DFT results

r2SCAN+SOC gives GeNa$_{5}$P$_{3}$ in P2$_{1}$/c a magnitude of the valence-band spin splitting of 0.00 meV, a coefficient α of the SOC-induced valence-band spin splitting of 0.00 eV Å, a spin-orbit-induced spin splitting in the conduction band of 0.00 meV and a conduction-band spin-splitting constant α of 0.00 eV Å. r2SCAN+SOC predicts that BiAu3O6 in C2/m has a magnitude of the valence-band spin splitting of 0.00 meV, a coefficient α of the SOC-induced valence-band spin splitting of 0.00 eV Å, a spin-orbit-induced spin splitting in the conduction band of 0.00 meV and a conduction-band spin-splitting constant α of 0.00 eV Å. r2SCAN+SOC gives BiIn$_{3}$S$_{4}$ in Cc a magnitude of the valence-band spin splitting of 100 meV, a coefficient α of the SOC-induced valence-band spin splitting of 0.70 eV Å, a spin-orbit-induced spin splitting in the conduction band of 26 meV and a conduction-band spin-splitting constant α of 0.75 eV Å. r2SCAN+SOC gives HfO$_{2}$ in Pbcn a magnitude of the valence-band spin splitting of 0.00 meV, a coefficient α of the SOC-induced valence-band spin splitting of 0.00 eV Å, a spin-orbit-induced spin splitting in the conduction band of 0.00 meV and a conduction-band spin-splitting constant α of 0.00 eV Å. r2SCAN+SOC gives Pa2MgSb2N2 in C2/m a magnitude of the valence-band spin splitting of 0.00 meV, a coefficient α of the SOC-induced valence-band spin splitting of 0.00 eV Å, a spin-orbit-induced spin splitting in the conduction band of 0.00 meV and a conduction-band spin-splitting constant α of 0.00 eV Å. r2SCAN+SOC predicts that BaSrGa4O8 in Imm2 has a magnitude of the valence-band spin splitting of 0.00 meV and a spin-orbit-induced spin splitting in the conduction band of 0.00 meV. r2SCAN+SOC predicts that As$_{2}$S$_{2}$Se in R-3m has a magnitude of the valence-band spin splitting of 0.00 meV, a coefficient α of the SOC-induced valence-band spin splitting of 0.00 eV Å, a Δ$_{SO}$ (conduction band) of 0.26 eV, a spin-orbit-induced spin splitting in the conduction band of 0.00 meV and a conduction-band spin-splitting constant α of 0.00 eV Å. r2SCAN+SOC predicts that Co$_{3}$LaO$_{6}$ in C2/m has a magnitude of the valence-band spin splitting of 0.00 meV, a coefficient α of the SOC-induced valence-band spin splitting of 0.00 eV Å, a spin-orbit-induced spin splitting in the conduction band of 0.00 meV and a conduction-band spin-splitting constant α of 0.00 eV Å. r2SCAN+SOC gives C16H16ClNO2 in P-1 a magnitude of the valence-band spin splitting of 0.00 meV, a coefficient α of the SOC-induced valence-band spin splitting of 0.00 eV Å, a spin-orbit-induced spin splitting in the conduction band of 0.00 meV and a conduction-band spin-splitting constant α of 0.00 eV Å. r2SCAN+SOC gives C$_{7}$H$_{7}$NO$_{4}$ in Pna2$_{1}$ a magnitude of the valence-band spin splitting of 0.00 meV and a spin-orbit-induced spin splitting in the conduction band of 0.00 meV. r2SCAN+SOC predicts that CeSe2I2 in C2/m has a magnitude of the valence-band spin splitting of 0.00 meV, a coefficient α of the SOC-induced valence-band spin splitting of 0.00 eV Å, a spin-orbit-induced spin splitting in the conduction band of 0.00 meV and a conduction-band spin-splitting constant α of 0.00 eV Å. r2SCAN+SOC gives C$_{9}$H$_{6}$O in P2$_{1}$2$_{1}$2$_{1}$ a magnitude of the valence-band spin splitting of 0.00 meV and a spin-orbit-induced spin splitting in the conduction band of 0.00 meV. r2SCAN+SOC predicts that C$_{2}$H$_{13}$B$_{11}$KNO in C2/m has a magnitude of the valence-band spin splitting of 0.00 meV, a coefficient α of the SOC-induced valence-band spin splitting of 0.00 eV Å, a spin-orbit-induced spin splitting in the conduction band of 0.00 meV and a conduction-band spin-splitting constant α of 0.00 eV Å. r2SCAN+SOC predicts that Li$_{2}$O$_{6}$PbTe in Pnn2 has a magnitude of the valence-band spin splitting of 1 meV and a spin-orbit-induced spin splitting in the conduction band of 0.00 meV. r2SCAN+SOC predicts that CuIrS2 in C2/m has a magnitude of the valence-band spin splitting of 0.00 meV, a coefficient α of the SOC-induced valence-band spin splitting of 0.00 eV Å, a spin-orbit-induced spin splitting in the conduction band of 0.00 meV and a conduction-band spin-splitting constant α of 0.00 eV Å. r2SCAN+SOC predicts that C$_{12}$H$_{9}$Cl$_{4}$NO$_{2}$ in P-1 has a magnitude of the valence-band spin splitting of 0.00 meV, a coefficient α of the SOC-induced valence-band spin splitting of 0.00 eV Å, a spin-orbit-induced spin splitting in the conduction band of 0.00 meV and a conduction-band spin-splitting constant α of 0.00 eV Å.